Simulation summary

## (105)-oriented tetragonal BiO2Zr2 surface (No. 139)
DFT-r2SCAN results
γ_surf: 0.94 J m⁻²

## orthorhombic AsGaInSb (No. 25), ε_[100] = -1.5%, uniaxial
DFT-r2SCAN results
lattice parameter a: 4.246 Å
b: 4.335 Å
c: 12.37 Å
crystal density: 5.561 g/cm3
mean distance to the closest neighbouring atom: 2.613 Å
min. Ga–1NN distance: 2.509 Å

## trigonal C6Ge3NbTa2 (No. 156)
HISS results
mean density of states in a window of roughly ±0.4 eV centred on EF: 0.186 states/eV per atom

## monoclinic MnO5PZn (No. 15)
r2SCAN+U and HSE06 results
maximum polar LO phonon wavenumber: 1142 1/cm

## tetragonal CeNSb (No. 129)
DFT-r2SCAN results
Drude plasma frequency: 2.88 eV
root-mean-square Fermi velocity: 3.86 ×10⁵ m/s
resistivity–mean free path product (ρλ): 26.2 ×10⁻¹⁶ Ω m²
minimum plasma energy ħω_p: 0.31 eV
maximum Drude plasma frequency: 3.52 eV
resistivity × MFP along the best axis: 17.6 ×10⁻¹⁶ Ω m²

## orthorhombic MoPtRuTa (No. 47)
DFT-r2SCAN results
stiffness coefficient c44: 205 GPa
stiffness coefficient c55: 178 GPa
stiffness coefficient c66: 157 GPa

## YCu2In3 (P6/mmm)
DFT-r2SCAN results
NN Cu–In separation: 2.68 Å
NN Y–Cu separation: 3.35 Å

## monoclinic CsPbPuS3 (No. 11)
r2SCAN+rVV10 shifted to the HSE06 gap results
refractive index at 589 nm in a direction 12° from the a axis: 2.33
n at 589 nm along the indicatrix axis 12° from the crystallographic c axis: 2.53
refractive index at 589 nm for light polarized along b: 2.58

## full-Heusler MgPd2Sb
DFT-r2SCAN results
DOS at EF with SOC: 0.30 per eV per atom

## LaNi4Al8 (I4/mmm)
DFT-r2SCAN results
NN Ni–Al separation: 2.52 Å
NN La–Al separation: 3.01 Å

## orthorhombic I3KTl2 (No. 71)
r2SCAN+rVV10 results
energy offset between the first and second valence bands: 0.35 eV

## orthorhombic F11PrZr2 (No. 72), absolute temperature 300 K
DFT-r2SCAN results
lattice thermal conductivity (kL): 1.2 W m⁻¹ K⁻¹
κL (isotopically pure): 1.2 W m⁻¹ K⁻¹
polycrystalline lattice thermal conductivity (100 nm grain size): 1.1 W m⁻¹ K⁻¹
lattice thermal diffusivity: 0.53 mm²/s
volumetric heat capacity at constant volume: 2.27 MJ/(m³ K)
heat-capacity-weighted relative anharmonic linewidth (% of phonon frequency): 6.4

## trigonal BrClH2O2Sr2 (No. 156)
MACE-MPA-0 (machine-learned potential) results
GH: 14.72 GPa
E_Hill: 38.57 GPa
elastic stiffness coefficient c11: 62.10 GPa
elastic stiffness coefficient c12: 25.31 GPa
elastic stiffness coefficient c13: 19.84 GPa
elastic stiffness coefficient c33: 52.60 GPa

## amorphous Ta31Ti27Zr27Y15 oxide
r2SCAN+rVV10 results
remark: a learned potential made the glass
harmonic lattice specific heat CV at 500 K: 0.484 J g⁻¹ K⁻¹
harmonic lattice specific heat CV at 600 K: 0.501 J g⁻¹ K⁻¹

## rhombohedral ClCsF6 (No. 148)
DFT-r2SCAN results
calculated bandgap energy: 3.63 eV

## monoclinic gallium niobate (GaNbO4) (No. 12), -1.5% isotropic strain within the (001) plane
WC results
calculated bandgap energy: 3.58 eV